r2SCAN+rVV10 gives NiSi2(110) covered by Pd(111) (remark: this method failed its lab check) a work of separation of 4.00 J/m², a work of adhesion (at most twice the metal's surface energy) of 3.78 J/m² and a contact angle of 0 degrees.